{"compound": "PdNi3N", "space_group": "Pm-3m", "method": "r2SCAN meta-GGA", "energy above hull (E_hull) [meV/atom]": 0.0, "cohesive energy per atom [eV/atom]": 4.58, "Fermi-level density of states [per eV per atom]": 1.20, "γ_band [mJ/(mol K²)]": 14.10, "crystal density [g/cc]": 9.22}
{"compound": "Sr3Ni6Sb4P2", "space_group": "Immm", "method": "r2SCAN meta-GGA", "energy above hull (E_hull) [meV/atom]": 63, "cohesive energy per atom [eV/atom]": 4.02, "Fermi-level density of states [per eV per atom]": 0.63, "γ_band [mJ/(mol K²)]": 22.2, "crystal density [g/cc]": 6.68, "ΔE_f with SOC [eV/atom]": -0.673}
{"compound": "Ag2PtBa", "space_group": "R3m", "method": "r2SCAN meta-GGA", "energy above hull (E_hull) [meV/atom]": 102, "cohesive energy per atom [eV/atom]": 3.72, "Fermi-level density of states [per eV per atom]": 0.40, "γ_band [mJ/(mol K²)]": 3.72, "crystal density [g/cc]": 8.78, "ΔE_f with SOC [eV/atom]": -0.333}
{"compound": "Ba3Au3In8", "space_group": "Immm", "method": "r2SCAN meta-GGA", "energy above hull (E_hull) [meV/atom]": 83, "cohesive energy per atom [eV/atom]": 3.09, "Fermi-level density of states [per eV per atom]": 0.42, "γ_band [mJ/(mol K²)]": 13.9, "crystal density [g/cc]": 8.14, "ΔE_f with SOC [eV/atom]": -0.550}